tetragonal TaNb2Si2 (tantalum niobium silicide) [P4/mbm, #127], (110) biaxial strain, ε = +1.6% / TPSS / calculated band-gap energy 0.00 eV